First-principles data

| compound | space group | functional | adsorption energy of whole H2 in r2SCAN [eV] |
|---|---|---|---|
| ordered Mg$_{0.5}$Cd$_{0.5}$Te(112) surface | P$\bar{4}$m2 | DFT (r2SCAN) | -0.09 |
| BiO$_6$Y$_3$(111) surface | Ia$\bar{3}$ | DFT (r2SCAN) | -0.11 |
| Sc$_6$Te$_2$Zn(10$\bar{1}$0) surface | P$\bar{6}$2m | DFT (r2SCAN) | -0.15 |